{"compound": "InPt₂Sc", "space_group": "P4/mmm, #123", "method": "r²SCAN", "optical reflectivity R at 450 nm [%]": 48, "optical reflectivity R at 550 nm [%]": 55, "optical reflectivity R at 633 nm [%]": 58, "optical reflectivity R at 650 nm [%]": 58}
{"compound": "AsBaNi₂Sb", "space_group": "I4mm, #107", "method": "r²SCAN", "optical reflectivity R at 450 nm [%]": 29, "optical reflectivity R at 550 nm [%]": 35, "optical reflectivity R at 633 nm [%]": 41, "optical reflectivity R at 650 nm [%]": 42}
{"compound": "Ga₂La₃Sn₃", "space_group": "Cmcm, #63", "method": "r²SCAN", "optical reflectivity R at 450 nm [%]": 49, "optical reflectivity R at 550 nm [%]": 53, "optical reflectivity R at 633 nm [%]": 54, "optical reflectivity R at 650 nm [%]": 53}
{"compound": "La₄O₁₉Os₆", "space_group": "I23, #197", "method": "r²SCAN", "optical reflectivity R at 450 nm [%]": 25, "optical reflectivity R at 550 nm [%]": 18, "optical reflectivity R at 633 nm [%]": 16, "optical reflectivity R at 650 nm [%]": 16}
{"compound": "La₃SSe₂", "space_group": "I4/mmm, #139", "method": "r2SCAN+rVV10", "optical reflectivity R at 450 nm [%]": 20, "optical reflectivity R at 550 nm [%]": 19, "optical reflectivity R at 633 nm [%]": 48, "optical reflectivity R at 650 nm [%]": 55}
{"compound": "In₂LaNi₂", "space_group": "C2/m, #12", "method": "r²SCAN", "optical reflectivity R at 450 nm [%]": 47, "optical reflectivity R at 550 nm [%]": 49, "optical reflectivity R at 633 nm [%]": 51, "optical reflectivity R at 650 nm [%]": 52}
{"compound": "Lu₅NiPb₃", "space_group": "P6₃/mcm, #193", "method": "r²SCAN", "optical reflectivity R at 450 nm [%]": 53, "optical reflectivity R at 550 nm [%]": 47, "optical reflectivity R at 633 nm [%]": 52, "optical reflectivity R at 650 nm [%]": 52}
{"compound": "GeLa₂Se", "space_group": "Pmmn, #59", "method": "r2SCAN+rVV10", "optical reflectivity R at 450 nm [%]": 34, "optical reflectivity R at 550 nm [%]": 32, "optical reflectivity R at 633 nm [%]": 34, "optical reflectivity R at 650 nm [%]": 35}
{"compound": "As₂PSY₄", "space_group": "P2/m, #10", "method": "r²SCAN", "optical reflectivity R at 450 nm [%]": 33, "optical reflectivity R at 550 nm [%]": 30, "optical reflectivity R at 633 nm [%]": 27, "optical reflectivity R at 650 nm [%]": 27}
{"compound": "CaRh₂Sn₂", "space_group": "P4/nmm, #129", "method": "r²SCAN", "optical reflectivity R at 450 nm [%]": 45, "optical reflectivity R at 550 nm [%]": 55, "optical reflectivity R at 633 nm [%]": 62, "optical reflectivity R at 650 nm [%]": 64}
{"compound": "cubic O₃RuSr", "space_group": "Pm-3m, #221", "method": "r²SCAN", "optical reflectivity R at 450 nm [%]": 21, "optical reflectivity R at 550 nm [%]": 12, "optical reflectivity R at 633 nm [%]": 5, "optical reflectivity R at 650 nm [%]": 4}
{"compound": "CoHf₂Mo", "space_group": "P4/mmm, #123", "method": "r²SCAN", "optical reflectivity R at 450 nm [%]": 48, "optical reflectivity R at 550 nm [%]": 51, "optical reflectivity R at 633 nm [%]": 50, "optical reflectivity R at 650 nm [%]": 50}
{"compound": "AsSe₂Sn₃", "space_group": "I4/mmm, #139", "method": "r2SCAN+rVV10", "optical reflectivity R at 450 nm [%]": 66, "optical reflectivity R at 550 nm [%]": 69, "optical reflectivity R at 633 nm [%]": 65, "optical reflectivity R at 650 nm [%]": 65}
{"compound": "CuMg₆Rh₂", "space_group": "P-3m1, #164", "method": "r²SCAN", "optical reflectivity R at 450 nm [%]": 56, "optical reflectivity R at 550 nm [%]": 51, "optical reflectivity R at 633 nm [%]": 53, "optical reflectivity R at 650 nm [%]": 54}
{"compound": "AgRuZr₂", "space_group": "P4/mmm, #123", "method": "r²SCAN", "optical reflectivity R at 450 nm [%]": 44, "optical reflectivity R at 550 nm [%]": 49, "optical reflectivity R at 633 nm [%]": 54, "optical reflectivity R at 650 nm [%]": 56}
{"compound": "MgRhY", "space_group": "P-62m, #189", "method": "r²SCAN", "optical reflectivity R at 450 nm [%]": 56, "optical reflectivity R at 550 nm [%]": 55, "optical reflectivity R at 633 nm [%]": 56, "optical reflectivity R at 650 nm [%]": 58}
{"compound": "LaZr", "space_group": "Pbcm, #57", "method": "r²SCAN", "optical reflectivity R at 450 nm [%]": 64, "optical reflectivity R at 550 nm [%]": 64, "optical reflectivity R at 633 nm [%]": 65, "optical reflectivity R at 650 nm [%]": 65}
{"compound": "In₇Sn₃", "space_group": "C2/m, #12", "method": "r²SCAN", "optical reflectivity R at 450 nm [%]": 80, "optical reflectivity R at 550 nm [%]": 81, "optical reflectivity R at 633 nm [%]": 82, "optical reflectivity R at 650 nm [%]": 82}
{"compound": "Sc2AuZn", "space_group": "P4/mmm", "method": "r²SCAN", "optical reflectivity R at 450 nm [%]": 40, "optical reflectivity R at 550 nm [%]": 41, "optical reflectivity R at 633 nm [%]": 48, "optical reflectivity R at 650 nm [%]": 49}
{"compound": "CuHfIrMg", "space_group": "F-43m, #216", "method": "r²SCAN", "optical reflectivity R at 450 nm [%]": 39, "optical reflectivity R at 550 nm [%]": 40, "optical reflectivity R at 633 nm [%]": 42, "optical reflectivity R at 650 nm [%]": 44}
{"compound": "Ge₆Ni₆Sc", "space_group": "Immm, #71", "method": "r²SCAN", "optical reflectivity R at 450 nm [%]": 46, "optical reflectivity R at 550 nm [%]": 50, "optical reflectivity R at 633 nm [%]": 50, "optical reflectivity R at 650 nm [%]": 51}
{"compound": "Ti5Sn", "space_group": "P-62m", "method": "r²SCAN", "optical reflectivity R at 450 nm [%]": 52, "optical reflectivity R at 550 nm [%]": 57, "optical reflectivity R at 633 nm [%]": 57, "optical reflectivity R at 650 nm [%]": 59}
{"compound": "AgBaGeIn₂", "space_group": "Imm2, #44", "method": "r²SCAN", "optical reflectivity R at 450 nm [%]": 53, "optical reflectivity R at 550 nm [%]": 55, "optical reflectivity R at 633 nm [%]": 55, "optical reflectivity R at 650 nm [%]": 54}
{"compound": "PtSiY", "space_group": "Pnma, #62", "method": "r²SCAN", "optical reflectivity R at 450 nm [%]": 40, "optical reflectivity R at 550 nm [%]": 43, "optical reflectivity R at 633 nm [%]": 44, "optical reflectivity R at 650 nm [%]": 44}
{"compound": "CsYbS2", "space_group": "R-3m", "method": "r2SCAN+rVV10", "optical reflectivity R at 450 nm [%]": 19, "optical reflectivity R at 550 nm [%]": 14, "optical reflectivity R at 633 nm [%]": 13, "optical reflectivity R at 650 nm [%]": 14}
{"compound": "Fe₇Zn", "space_group": "I4/mmm, #139", "method": "r²SCAN", "optical reflectivity R at 450 nm [%]": 49, "optical reflectivity R at 550 nm [%]": 51, "optical reflectivity R at 633 nm [%]": 54, "optical reflectivity R at 650 nm [%]": 55}
{"compound": "AlAsV₆", "space_group": "Pm-3, #200", "method": "r²SCAN", "optical reflectivity R at 450 nm [%]": 60, "optical reflectivity R at 550 nm [%]": 58, "optical reflectivity R at 633 nm [%]": 61, "optical reflectivity R at 650 nm [%]": 61}
{"compound": "CoNi₅Zn₄", "space_group": "P4/mmm, #123", "method": "r²SCAN", "optical reflectivity R at 450 nm [%]": 52, "optical reflectivity R at 550 nm [%]": 61, "optical reflectivity R at 633 nm [%]": 65, "optical reflectivity R at 650 nm [%]": 66}
{"compound": "Ge₃Ru₂Y₃", "space_group": "Cmcm, #63", "method": "r²SCAN", "optical reflectivity R at 450 nm [%]": 43, "optical reflectivity R at 550 nm [%]": 43, "optical reflectivity R at 633 nm [%]": 44, "optical reflectivity R at 650 nm [%]": 44}
{"compound": "CdNi₄Y", "space_group": "F-43m, #216", "method": "r²SCAN", "optical reflectivity R at 450 nm [%]": 45, "optical reflectivity R at 550 nm [%]": 60, "optical reflectivity R at 633 nm [%]": 67, "optical reflectivity R at 650 nm [%]": 68}
{"compound": "LaIr6Ge4", "space_group": "P-6m2", "method": "r²SCAN", "optical reflectivity R at 450 nm [%]": 49, "optical reflectivity R at 550 nm [%]": 50, "optical reflectivity R at 633 nm [%]": 50, "optical reflectivity R at 650 nm [%]": 50}
{"compound": "Ti2NbTe", "space_group": "P4/mmm", "method": "r²SCAN", "optical reflectivity R at 450 nm [%]": 48, "optical reflectivity R at 550 nm [%]": 53, "optical reflectivity R at 633 nm [%]": 51, "optical reflectivity R at 650 nm [%]": 53}